[r²SCAN+rVV10] MgBe2Se3 in Cmc21, No. 36: unit cell volume = 472.6 Å³, number of atoms in the cell = 24
[mBEEF] Pd2B in Pnnm, No. 58: unit-cell volume (Z = 2) = 75.01 Å³
[PBEsol] PtAgCuAl in Pmmm, No. 47: unit cell volume = 56.73 Å³, number of atoms in the cell = 4
[LDA] Al4P2AsSb in R3m, No. 160: cell volume (hexagonal axes, 24 atoms) = 541.2 Å³